crystal  symmetry  system  method  remark  result  measured
monoclinic Bi5Ga2In5  No. 12  -  r²SCAN+rVV10  -  hull distance 122 meV per atom; cohesive energy of the solid 2.58 eV per atom; DOS at EF 0.42 per eV per atom; unrenormalised electronic heat capacity coefficient 11.8 mJ/(mol K²); mass per unit volume 8.53 g/cm3; formation energy E_f calculated with spin–orbit coupling (SOC) 0.088 eV per atom  -
orthorhombic HSc2  No. 33  -  DFT-r2SCAN  -  hull distance 14 meV per atom; cohesive energy of the solid 3.82 eV per atom; DOS at EF 0.61 per eV per atom; unrenormalised electronic heat capacity coefficient 4.29 mJ/(mol K²); mass per unit volume 2.93 g/cm3  -
tetragonal Co2Ga2Sr  No. 139  -  DFT-r2SCAN  -  hull distance 204 meV per atom; cohesive energy of the solid 3.54 eV per atom; DOS at EF 0.09 per eV per atom; unrenormalised electronic heat capacity coefficient 1.05 mJ/(mol K²); mass per unit volume 6.23 g/cm3  -
tetragonal FeGa5Ta  No. 123  -  PBEsol+DMFT  -  electronic specific heat coefficient 9.639 mJ/(mol K²)  -
amorphous zirconium-iron-nickel (66.7 at.% Zr, 16.6 at.% Fe and 16.6 at.% Ni)  -  -  DFT-r2SCAN  a learned potential made the glass  vibrational entropy at 300 K 4.57 k_B per atom; zero-point energy per atom 25.7 meV per atom  -
hexagonal As4Mn6Sc  No. 187  -  DFT-r2SCAN  -  hull distance 59 meV per atom; cohesive energy of the solid 3.70 eV per atom; DOS at EF 0.47 per eV per atom; unrenormalised electronic heat capacity coefficient 12.1 mJ/(mol K²); mass per unit volume 6.28 g/cm3  -
CaInP  P4/nmm  -  r²SCAN+rVV10  -  hull distance 46 meV per atom; cohesive energy of the solid 3.68 eV per atom; DOS at EF 0.25 per eV per atom; unrenormalised electronic heat capacity coefficient 1.74 mJ/(mol K²); mass per unit volume 4.05 g/cm3  -
Tl2AgCu2F7  I4/mmm  -  DFT-r2SCAN  -  hull distance 43 meV per atom; cohesive energy of the solid 3.49 eV per atom; DOS at EF 0.14 per eV per atom; unrenormalised electronic heat capacity coefficient 4.1 mJ/(mol K²); mass per unit volume 7.25 g/cm3; formation energy E_f calculated with spin–orbit coupling (SOC) -1.711 eV per atom  -
trigonal Al2Co2Si  No. 164  -2% [0001] uniaxial strain  PBEsol+DMFT  -  electronic specific heat coefficient 9.035 mJ/(mol K²)  -
monoclinic Ga3LaZn3  No. 11  -  DFT-r2SCAN  -  hull distance 65 meV per atom; cohesive energy of the solid 2.78 eV per atom; DOS at EF 0.27 per eV per atom; unrenormalised electronic heat capacity coefficient 4.48 mJ/(mol K²); mass per unit volume 6.90 g/cm3  -
orthorhombic AuTa3  No. 65  -  PET-OMAD-S (machine-learned potential)  -  lowest optical-branch frequency at the BZ center (negative for an imaginary mode) 45.12 cm-1; mean linear expansion coefficient α at 300 K 8.749 10⁻⁶/K; mean Gruneisen parameter ⟨γ⟩ (300 K) 2.139; constant-pressure heat capacity at 300 K 98.56 J/(mol K); entropy S at T = 298.15 K 165.84 J/(mol K)  -
monoclinic La6SbSe3Sn2  No. 12  -  r²SCAN+rVV10  -  hull distance 22 meV per atom; cohesive energy of the solid 5.30 eV per atom; DOS at EF 0.25 per eV per atom; unrenormalised electronic heat capacity coefficient 7.2 mJ/(mol K²); mass per unit volume 6.21 g/cm3; formation energy E_f calculated with spin–orbit coupling (SOC) -1.699 eV per atom  -
amorphous Si33Al2.1O56.5N8.4  -  -  r²SCAN+rVV10  a learned potential made the glass  vibrational entropy at 300 K 1.59 k_B per atom; zero-point energy per atom 105 meV per atom  -
monoclinic Bi2SZr8  No. 12  -  DFT-r2SCAN  -  hull distance 23 meV per atom; cohesive energy of the solid 5.37 eV per atom; DOS at EF 0.64 per eV per atom; unrenormalised electronic heat capacity coefficient 16.5 mJ/(mol K²); mass per unit volume 7.76 g/cm3; formation energy E_f calculated with spin–orbit coupling (SOC) -0.537 eV per atom  -
monoclinic C2La2Te  No. 15  -  DFT-r2SCAN  -  hull distance 15 meV per atom; cohesive energy of the solid 6.06 eV per atom; DOS at EF 0.17 per eV per atom; unrenormalised electronic heat capacity coefficient 2.00 mJ/(mol K²); mass per unit volume 5.94 g/cm3; formation energy E_f calculated with spin–orbit coupling (SOC) -0.985 eV per atom  -
anti-Th3P4-type Bi3Tb4  -  -  r²SCAN+rVV10  -  hull distance 43 meV per atom; DOS at EF 0.59 per eV per atom; unrenormalised electronic heat capacity coefficient 9.73 mJ/(mol K²); mass per unit volume 10.25 g/cm3; net moment of the non-4f electrons 2.66 μB per formula unit; formation energy E_f calculated with spin–orbit coupling (SOC) -0.942 eV per atom  -
tetragonal AgMg4Zn  No. 97  -  r²SCAN, harmonic, at constant volume  -  r²SCAN-calculated harmonic lattice heat capacity Cv at 298 K 141.6 J/(mol K)  -
ZrNiSb  P63mc  on the lattice of TiNiSb  PBEsol+DMFT  -  electronic specific heat coefficient 3.564 mJ/(mol K²)  -
rhombohedral Au2CaPd  No. 166  -  DFT-r2SCAN  -  hull distance 27 meV per atom; cohesive energy of the solid 3.89 eV per atom; DOS at EF 0.29 per eV per atom; unrenormalised electronic heat capacity coefficient 2.76 mJ/(mol K²); mass per unit volume 11.25 g/cm3; formation energy E_f calculated with spin–orbit coupling (SOC) -0.647 eV per atom  -
tetragonal ordered Sn0.25Ge0.25Si0.5  No. 122  -  r²SCAN, harmonic, at constant volume  -  r²SCAN-calculated harmonic lattice heat capacity Cv at 298 K 21.9 J/(mol K)  -
Th6Mn23-type Fe23Y6  No. 225  -  DFT-r2SCAN  -  hull distance 0.0 meV per atom; cohesive energy of the solid 4.57 eV per atom; DOS at EF 0.37 per eV per atom; unrenormalised electronic heat capacity coefficient 25.2 mJ/(mol K²); mass per unit volume 6.80 g/cm3  -
cubic CoGaIrSc  No. 216  -  PBEsol+DMFT  -  electronic specific heat coefficient 2.156 mJ/(mol K²)  -
monoclinic F8Li2Ni3  No. 12  -  harmonic phonons (r²SCAN, with PBEsol+U's Born charges)  -  upper-to-lower edge frequency ratio of the lowest phonon band gap (r2SCAN, 1 if no gap) 1; r2SCAN-calculated energy of zero-point motion 56.5 meV per atom; entropy of lattice vibrations at 298 K at the r2SCAN level 272 J/(mol K); r²SCAN-calculated harmonic lattice heat capacity Cv at 298 K 266 J/(mol K)  -
trigonal Al2Ni2Si  No. 164  -  DFT-r2SCAN  -  hull distance 15 meV per atom; cohesive energy of the solid 4.82 eV per atom; DOS at EF 0.24 per eV per atom; unrenormalised electronic heat capacity coefficient 2.80 mJ/(mol K²); mass per unit volume 5.13 g/cm3  -
molybdenum (Mo)  -  -  PBEsol+DMFT  -  electronic specific heat coefficient 1.500 mJ/(mol K²)  Sommerfeld coefficient 1.83 mJ/(mol K²)
Y8CTe4S3  R-3m  -  DFT-r2SCAN  -  hull distance 20 meV per atom; cohesive energy of the solid 5.39 eV per atom; DOS at EF 0.34 per eV per atom; unrenormalised electronic heat capacity coefficient 12.8 mJ/(mol K²); mass per unit volume 5.64 g/cm3; formation energy E_f calculated with spin–orbit coupling (SOC) -1.732 eV per atom  -
cubic AlNi2Zr  No. 225  -  DFT-r2SCAN  -  hull distance 31 meV per atom; cohesive energy of the solid 5.25 eV per atom; DOS at EF 0.78 per eV per atom; unrenormalised electronic heat capacity coefficient 7.36 mJ/(mol K²); mass per unit volume 6.95 g/cm3  Sommerfeld coefficient 13.668 mJ/(mol K²) (Heusler)
tetragonal BiNb2Rh2Sb  No. 115  -  PBEsol+DMFT  -  electronic specific heat coefficient 35.178 mJ/(mol K²)  -
cubic ordered W0.25Mo0.75  No. 223  -  DFT-r2SCAN  -  hull distance 105 meV per atom; cohesive energy of the solid 6.11 eV per atom; DOS at EF 0.45 per eV per atom; unrenormalised electronic heat capacity coefficient 1.06 mJ/(mol K²); mass per unit volume 12.28 g/cm3; formation energy E_f calculated with spin–orbit coupling (SOC) 0.103 eV per atom  -
orthorhombic CoCr2Ru  No. 71  -  DFT-r2SCAN  -  hull distance 126 meV per atom; cohesive energy of the solid 4.37 eV per atom; DOS at EF 0.93 per eV per atom; unrenormalised electronic heat capacity coefficient 8.76 mJ/(mol K²); mass per unit volume 8.53 g/cm3  -
monoclinic CaO6Sr2W  -  -  DFT-r2SCAN  -  Cv (T = 50 K) 41 J/(mol K); Cv (T = 100 K) 97 J/(mol K); Cv (T = 200 K) 166 J/(mol K); Cv (T = 298 K) 200 J/(mol K); Cv (T = 600 K) 234 J/(mol K); Cv (T = 1000 K) 244 J/(mol K)  -
trigonal LaO6PdSb  No. 149  -  DFT-r2SCAN  -  vibrational entropy at 50 K 13.5 J/(mol K); vibrational entropy at 100 K 45.9 J/(mol K); vibrational entropy at 200 K 113.4 J/(mol K); vibrational entropy at 298 K 173.7 J/(mol K); vibrational entropy at 600 K 306.9 J/(mol K); vibrational entropy at 1000 K 415.8 J/(mol K)  -